Calculated properties

formula; space group; system; theory; result
RbHgInCl4; P2_1/m, No. 11; -; r²SCAN+rVV10; "Rb-site V_zz -1.88 ×10²¹ V/m²; η_Q(Rb) 0.11; magnitude of the Rb quadrupole coupling constant 6.07 MHz; highest pure quadrupole resonance frequency of rubidium 3.04 MHz; In-site V_zz -8.27 ×10²¹ V/m²; η_Q(In) 0.62"
CsOsF6; R-3m; -; HSE; calculated band gap 3.84 eV
cubic Zr2C; Fd-3m; (110) surface, ending in half a plane of C over Zr; r²SCAN; workfunction 3.53 eV
ZrCo2Ge2; I4/mmm, No. 139; -; r²SCAN; "Zr 4d partial density of states at the Fermi level per eV per Zr atom 0.68; Co 3d partial density of states at the Fermi level per eV per Co atom 0.67; Ge 4s partial density of states at the Fermi level per eV per Ge atom 0.018; Ge 4p partial density of states at the Fermi level per eV per Ge atom 0.12"
HfTa3Fe8; R3m, No. 160; -; r²SCAN; "J_s 1.13 T; spin polarisation at the Fermi level 33 %"
HfTi2NbN4; P2/m; -; r²SCAN; "⟨q_Bader⟩(Hf) 2.10 e; ⟨q_Bader⟩(Ti) 1.83 e; ⟨q_Bader⟩(Nb) 1.74 e; ⟨q_Bader⟩(N) -1.87 e"
TlNCl; Immm, No. 71; -; r²SCAN+SOC; r2SCAN+SOC band gap 3.29 eV
Mn3Fe2V(PO4)6; P1; -; r²SCAN+U; bulk modulus B 138 GPa
PdSbSe4; C2/m, No. 12; antimony-121 Mössbauer spectra; r²SCAN+rVV10; "Sb Mössbauer isomer shift with respect to InSb -2.68 mm/s; Sb quadrupole coupling constant -1.74 mm/s; Sb-site V_zz 3.98 ×10²¹ V/m²; η_Q(Sb) 0.78"
La2Ni; P-62m, No. 189; -; r²SCAN; "optical absorption per unit volume of a small spherical particle in water between 400 and 700 nm 14 μm²/μm³; optical absorption per unit volume of a small spherical particle in water between 700 and 1350 nm 5.0 μm²/μm³"
Sc4La4Sb3As; Amm2, No. 38; -; GGA-PBEsol; formation energy per atom -0.78 eV atom⁻¹
In2Te2S; Cc, No. 9; temperature: 600, bands: hse06, carriers: holes, doping: 19; perturbation theory (r²SCAN); optical dielectric constant (AMSET input) 7.5